Simulation summary

SrHg3Ga in I4mm, +1.5% uniaxial strain along [100]
functional: PBEsol
lowest zone-center optical phonon frequency (negative if imaginary): 21.67 cm^-1

AgPdO(AsO4) in C2/c
functional: r2SCAN
V/N: 12 Å^3/atom